[DFT-r2SCAN] Pt11Ga5 (space group P2/m): convex hull distance ΔE_hull = 10 meV/atom, cohesive energy (E_coh) = 5.33 eV/atom, DOS at the Fermi level = 0.39 per eV per atom, bare electronic specific heat coefficient γ = 14.6 mJ/(mol K²), crystal density = 17.36 g/cc, DFT+SOC formation energy = -0.508 eV/atom
[DFT-r2SCAN] LaYAl3 (space group Cmcm): convex hull distance ΔE_hull = 48 meV/atom, cohesive energy (E_coh) = 4.25 eV/atom, DOS at the Fermi level = 0.53 per eV per atom, bare electronic specific heat coefficient γ = 6.25 mJ/(mol K²), crystal density = 3.99 g/cc
[DFT-PBEsol] RhCoAl2 (space group Fm-3m): lowest ω_opt(Γ) (< 0 if imaginary) = 220.1 cm-1, αV/3 (300 K) = 8.972 ppm/K, Grüneisen γ(300 K) = 1.820, heat capacity Cp at 300 K = 89.72 J/(mol K), standard entropy at 298.15 K = 94.12 J/(mol K)
[DFT-r2SCAN] YMg4Pd2 (space group P42/mnm): convex hull distance ΔE_hull = 46 meV/atom, cohesive energy (E_coh) = 3.23 eV/atom, DOS at the Fermi level = 0.50 per eV per atom, bare electronic specific heat coefficient γ = 8.19 mJ/(mol K²), crystal density = 4.64 g/cc
[DFT-r2SCAN] Ni15Al4Sn (space group P4/mmm): convex hull distance ΔE_hull = 8 meV/atom, cohesive energy (E_coh) = 4.73 eV/atom, DOS at the Fermi level = 0.55 per eV per atom, bare electronic specific heat coefficient γ = 26.2 mJ/(mol K²), crystal density = 8.14 g/cc, DFT+SOC formation energy = -0.358 eV/atom
[DFT-r2SCAN] MnFe2 (space group C2/m): convex hull distance ΔE_hull = 98 meV/atom, cohesive energy (E_coh) = 4.09 eV/atom, DOS at the Fermi level = 0.57 per eV per atom, bare electronic specific heat coefficient γ = 4.02 mJ/(mol K²), crystal density = 7.49 g/cc
[DFT-r2SCAN] Y2RhP (space group Amm2): convex hull distance ΔE_hull = 95 meV/atom, cohesive energy (E_coh) = 5.54 eV/atom, DOS at the Fermi level = 0.16 per eV per atom, bare electronic specific heat coefficient γ = 1.52 mJ/(mol K²), crystal density = 6.17 g/cc
[r2SCAN+U] Mn2VO5 (space group C2/c): heat capacity at constant volume (50 K) = 22.4 J/(mol K), heat capacity at constant volume (100 K) = 64.8 J/(mol K), heat capacity at constant volume (200 K) = 122.4 J/(mol K), heat capacity at constant volume (298 K) = 151.2 J/(mol K), heat capacity at constant volume (600 K) = 183.2 J/(mol K), heat capacity at constant volume (1000 K) = 193.6 J/(mol K)
[r2SCAN+rVV10] Ti5Te6Se2 (space group C2/m): convex hull distance ΔE_hull = 6 meV/atom, cohesive energy (E_coh) = 4.45 eV/atom, DOS at the Fermi level = 0.37 per eV per atom, bare electronic specific heat coefficient γ = 11.4 mJ/(mol K²), crystal density = 5.97 g/cc, DFT+SOC formation energy = -0.983 eV/atom
[PBEsol+DMFT] Mn4Ga4Al3In (space group Imm2): γel = 116.32 mJ/(mol K²)
[r2SCAN+rVV10] Sn3SbTe4 (space group I4/mmm): convex hull distance ΔE_hull = 56 meV/atom, cohesive energy (E_coh) = 3.09 eV/atom, DOS at the Fermi level = 0.32 per eV per atom, bare electronic specific heat coefficient γ = 6.08 mJ/(mol K²), crystal density = 6.52 g/cc, DFT+SOC formation energy = -0.174 eV/atom
[DFT-r2SCAN] BaSn4 (space group I4/mmm): convex hull distance ΔE_hull = 91 meV/atom, cohesive energy (E_coh) = 3.34 eV/atom, DOS at the Fermi level = 0.43 per eV per atom, bare electronic specific heat coefficient γ = 5.05 mJ/(mol K²), crystal density = 6.24 g/cc, DFT+SOC formation energy = -0.327 eV/atom
[DFT-r2SCAN] La2NiPd (space group Amm2): convex hull distance ΔE_hull = 19 meV/atom, cohesive energy (E_coh) = 4.69 eV/atom, DOS at the Fermi level = 0.74 per eV per atom, bare electronic specific heat coefficient γ = 7.00 mJ/(mol K²), crystal density = 7.58 g/cc
[DFT-r2SCAN] amorphous Cu3La alloy (remark: a learned potential made the glass): phonon entropy at 300 K = 5.03 k_B per atom, vibrational zero-point energy = 22.7 meV/atom
[DFT-r2SCAN] co-substituted Cu9Al4 (Au on 4/36 Cu sites, Zn on 6/16 Al sites): volume change vs. the unreacted elements = -2.64 %, formation energy = -0.183 eV/atom, energy relative to competing phases = 0.013 eV/atom
[PET-OMat, harmonic, on a structure that the potential relaxed and DFT didn't] Gd3Ni2Pb (space group Pnma): upper-to-lower edge frequency ratio of the lowest phonon band gap (machine-learning potential, 1 if no gap) = 1.04, zero-point vibrational energy (ZPVE) from a machine-learning interatomic potential = 17.9 meV/atom, MLIP vibrational entropy S_vib at 298 K = 277.8 J/(mol K)
[r2SCAN+rVV10] MnTaTe5 (space group Cmcm): convex hull distance ΔE_hull = 22 meV/atom, cohesive energy (E_coh) = 3.83 eV/atom, DOS at the Fermi level = 0.20 per eV per atom, bare electronic specific heat coefficient γ = 3.29 mJ/(mol K²), crystal density = 7.40 g/cc, DFT+SOC formation energy = -0.348 eV/atom
[DFT-r2SCAN] FeRh3Zn2 (space group P4/mmm): convex hull distance ΔE_hull = 0.0 meV/atom, cohesive energy (E_coh) = 4.40 eV/atom, DOS at the Fermi level = 0.28 per eV per atom, bare electronic specific heat coefficient γ = 3.96 mJ/(mol K²), crystal density = 10.29 g/cc
[PBEsol+DMFT] manganese tetraboride (MnB4) (space group Pnnm), +1.5% uniaxial strain along [001], other dimensions held: γel = 10.300 mJ/(mol K²)
[DFT-r2SCAN] Sc6Zn23Ge (space group Fm-3m): convex hull distance ΔE_hull = 0.0 meV/atom, cohesive energy (E_coh) = 2.42 eV/atom, DOS at the Fermi level = 0.34 per eV per atom, bare electronic specific heat coefficient γ = 23.7 mJ/(mol K²), crystal density = 6.56 g/cc
[DFT-r2SCAN] MgZr3Zn2 (space group P4/mmm): convex hull distance ΔE_hull = 47 meV/atom, cohesive energy (E_coh) = 3.80 eV/atom, DOS at the Fermi level = 0.28 per eV per atom, bare electronic specific heat coefficient γ = 3.90 mJ/(mol K²), crystal density = 6.09 g/cc
[r2SCAN+rVV10] BaSn2Te4 (space group I422): convex hull distance ΔE_hull = 98 meV/atom, cohesive energy (E_coh) = 3.44 eV/atom, DOS at the Fermi level = 0.29 per eV per atom, bare electronic specific heat coefficient γ = 4.76 mJ/(mol K²), crystal density = 5.57 g/cc, DFT+SOC formation energy = -0.691 eV/atom
[PBEsol+DMFT] TaRh3, (111) film, about 11 Å thick, with Zn for the outermost Rh: γel = 5.464 mJ/(mol K²)
[DFT-r2SCAN] CaIr6Al12 (space group R-3m): convex hull distance ΔE_hull = 121 meV/atom, cohesive energy (E_coh) = 5.38 eV/atom, DOS at the Fermi level = 0.32 per eV per atom, bare electronic specific heat coefficient γ = 14.2 mJ/(mol K²), crystal density = 7.88 g/cc, DFT+SOC formation energy = -0.745 eV/atom
[PBEsol+DMFT] vanadium tetraphosphide (VP4) (space group C2/c), (001) slab, 5.4 Å film: γel = 12.185 mJ/(mol K²)
[DFT-r2SCAN] Am2O2I (space group C2/m): convex hull distance ΔE_hull = 0.0 meV/atom, cohesive energy (E_coh) = 5.07 eV/atom, DOS at the Fermi level = 0.41 per eV per atom, bare electronic specific heat coefficient γ = 4.85 mJ/(mol K²), crystal density = 9.50 g/cc, DFT+SOC formation energy = -2.778 eV/atom
[DFT-r2SCAN] Sr2Zn4GeSi3 (space group P-4m2): convex hull distance ΔE_hull = 36 meV/atom, cohesive energy (E_coh) = 3.08 eV/atom, DOS at the Fermi level = 0.18 per eV per atom, bare electronic specific heat coefficient γ = 4.2 mJ/(mol K²), crystal density = 5.09 g/cc
[DFT-r2SCAN] SrPdPt (space group Imma): convex hull distance ΔE_hull = 0.0 meV/atom, cohesive energy (E_coh) = 4.67 eV/atom, DOS at the Fermi level = 0.52 per eV per atom, bare electronic specific heat coefficient γ = 3.69 mJ/(mol K²), crystal density = 10.75 g/cc, DFT+SOC formation energy = -0.791 eV/atom
[DFT-r2SCAN] Mg2CoIrAs2 (space group Ibam): convex hull distance ΔE_hull = 131 meV/atom, cohesive energy (E_coh) = 3.92 eV/atom, DOS at the Fermi level = 0.32 per eV per atom, bare electronic specific heat coefficient γ = 4.50 mJ/(mol K²), crystal density = 7.62 g/cc, DFT+SOC formation energy = -0.407 eV/atom
[DFT-r2SCAN] Sr2RhPdIn4 (space group Amm2): convex hull distance ΔE_hull = 0.0 meV/atom, cohesive energy (E_coh) = 3.49 eV/atom, DOS at the Fermi level = 0.43 per eV per atom, bare electronic specific heat coefficient γ = 8.00 mJ/(mol K²), crystal density = 7.18 g/cc
[PET-OMAD-S (machine-learned potential)] CuAgGa2O4 (space group P2/m): αV/3 (300 K) = 7.908 ppm/K, Grüneisen γ(300 K) = 1.216, heat capacity Cp at 300 K = 160.08 J/(mol K), standard entropy at 298.15 K = 182.56 J/(mol K)
[DFT-r2SCAN] YSc4Pt5 (space group P4/mmm): convex hull distance ΔE_hull = 29 meV/atom, cohesive energy (E_coh) = 6.16 eV/atom, DOS at the Fermi level = 0.45 per eV per atom, bare electronic specific heat coefficient γ = 10.6 mJ/(mol K²), crystal density = 11.26 g/cc, DFT+SOC formation energy = -1.275 eV/atom